PET-OMat-S+D3(BJ) (machine-learned potential) predicts that SbSeBr (antimony selenobromide) [P3m1, #156] has a cell volume (Z = 1) of 88.85 Å³.
DFT (PBE) predicts that ScTi2Zn2 [I4/mmm] has a cell volume V (10 atoms) of 172.3 Å³.
HSEsol predicts that FrKAg2Te2 [P-3m1] has a unit cell volume of 204.8 Å³ and a number of atoms in the cell of 6.
PET-MAD-S 1.6 (machine-learned potential) gives CdSnAs2 (cadmium tin arsenide) [R-3m, #166] a cell volume (hexagonal axes, 12 atoms) of 272.0 Å³.
DFT (r2SCAN) gives ZnCu14Si4 [I-42d, #122] a unit-cell volume of 897.6 Å³, a number of atoms in the cell of 76 and a volume per atom of 11.81 Å³.
DFT (r2SCAN) predicts that Ir3Pt5Co2Si5 [R3m, #160] has a cell volume (hexagonal axes) of 693.2 Å³, a number of atoms in the cell of 45 and a volume per atom of 15.40 Å³.
RPBE gives B2 AgLa a cell volume (2 atoms) of 58.54 Å³.
DFT (PBE) gives LaCa [Pm-3m, #221] a cell volume V (2 atoms) of 78.11 Å³.
DFT (PBE) gives PbSiO3 [Pm-3m] a volume of the conventional unit cell (5 atoms) of 52.61 Å³.
DFT (PBEsol) predicts that InAlSe3 [R3c] has a volume of the unit cell (hexagonal axes) of 680.2 Å³ and a number of atoms in the cell of 30.
DFT (r2SCAN) predicts that V2Sc4O9 [P-3c1, #165] has a unit cell volume of 334.5 Å³ and a number of atoms in the cell of 30.
PET-OMat-S (machine-learned potential) gives SnAsF [F-43m, #216] a unit cell volume of 240.4 Å³ and a number of formula units Z of 4.
DFT (r2SCAN) gives scheelite hafnium germanate a unit-cell volume of 246.2 Å³ and a number of formula units Z of 4.
GFN1-xTB (tight binding) gives GaN (gallium nitride) a unit cell volume (4 atoms) of 51.83 Å³.
optB88-vdW gives CaIrO3 (calcium iridate) [Cmcm, #63] a cell volume of 229.0 Å³, a number of atoms in the cell of 20 and a volume per atom of 11.45 Å³.
DFT (PBEsol) predicts that SbBO3 [P21/c, #14] has a unit-cell volume (20 atoms) of 285.4 Å³.
DFT (PBEsol) gives TaNbVW9 [Imm2] a cell volume of 377.2 Å³, a number of formula units Z of 2 and a volume per atom of 15.72 Å³.
rVV10 predicts that TiCdSnTe4 [R3m, #160] has a volume of the conventional unit cell (hexagonal axes) of 650.8 Å³ and a number of formula units Z of 3.
mBEEF gives Cu4IrTa [F-43m, #216] a unit-cell volume (24 atoms) of 294.3 Å³ and a volume per atom of 12.26 Å³.
DFT (PBEsol) gives K6CO [P-6m2, #187] a unit cell volume (8 atoms) of 235.7 Å³ and a volume per atom of 29.46 Å³.
DFT (r2SCAN) gives V6PdPtSi2Ge2 [Pm, #6] a unit cell volume (12 atoms) of 164.7 Å³.
MACE-MPA-0 (machine-learned potential) predicts that SnGe2Se2Te [P3m1, #156] has a unit-cell volume (6 atoms) of 161.4 Å³.
MACE-MPA-0 (machine-learned potential) predicts that LuLa3Te2SeS [Pm, #6] has a cell volume (8 atoms) of 229.8 Å³ and a volume per atom of 28.72 Å³.
DFT (r2SCAN) predicts that ScYSrO4 [Pnma, #62] has a cell volume V of 376.6 Å³ and a number of atoms in the cell of 28.